Calculations on orthorhombic Ta4Nb3HfGe4 (Amm2) with DFT (r2SCAN) (remark: doubtful: the cell and its end members may not have kept one structure) yield an alloy formation enthalpy from the I4/mmm parent compounds HfTaGe and NbTaGe of -6.889 meV/atom.